We ran r2SCAN meta-GGA on monoclinic In7GaAs4P4 in Pm and found that its conventional cell volume is 421.5 Å³ and its number of formula units Z is 1.

We ran DFT (PBEsol) on orthorhombic Zr3GaN in Cmcm and found that its conventional cell volume is 334.9 Å³, its number of formula units Z is 4 and its volume per atom is 16.74 Å³.

When BaPbW2O6 in Fm-3m is calculated with r2SCAN meta-GGA, the conventional cell volume (Z = 4) is 520.3 Å³.

When cubic Ti13Sb3 in Fm-3 is calculated with DFT (PBE), the conventional cell volume is 1142 Å³ and the number of atoms in the cell is 64.

We ran r2SCAN meta-GGA on chalcopyrite CuGaSe2 and found that its conventional cell volume (Z = 4) is 349.6 Å³.

When MgAl2O4 in P21 is calculated with r2SCAN meta-GGA, the conventional cell volume is 172.8 Å³ and the number of atoms in the cell is 14.

We ran DFT (PBEsol) on monoclinic Ir2PtPdSi4 in Pm and found that its conventional cell volume (Z = 1) is 115.7 Å³.

When hexagonal Li3PtPb in P-6 is calculated with r2SCAN meta-GGA, the conventional cell volume is 93.05 Å³ and the number of formula units Z is 1.

We ran r2SCAN meta-GGA on CaMgZn2Se4 in Pm and found that its conventional cell volume (8 atoms) is 209.2 Å³.

When tetragonal MnNiS2 in P-4m2 is calculated with DFT-LDA, the conventional cell volume (4 atoms) is 60.66 Å³ and the volume per atom is 15.17 Å³.

When tetragonal RbCuSe in I4/mmm is calculated with DFT (PBEsol), the conventional cell volume is 851.5 Å³ and the number of formula units Z is 8.

When rhombohedral LaAl2BO6 in R32 is calculated with DFT (PBEsol), the conventional cell volume (hexagonal axes, Z = 3) is 298.6 Å³.

We ran GFN1-xTB (tight binding) on rhombohedral ordered Ge0.2Si0.8 in R-3m and found that its conventional cell volume (hexagonal axes) is 672.6 Å³ and its number of atoms in the cell is 30.

We ran PET-MAD-S 1.6+D3(BJ) (machine-learned potential) on Be2Zn3Se4Te in Imm2 and found that its conventional cell volume (Z = 2) is 422.9 Å³.

When trigonal Li4CSe6O in P31m is calculated with MACE-MPA-0 (machine-learned potential) (remark: doubtful: it relaxed to a cell whose proportions differ from the given one's by over 8%), the conventional cell volume is 225.4 Å³, the number of formula units Z is 1 and the volume per atom is 18.78 Å³.

We ran r2SCAN+SOC on tetragonal Ca4Cd4SiGe3 in I4mm and found that its conventional cell volume is 565.6 Å³ and its number of formula units Z is 2.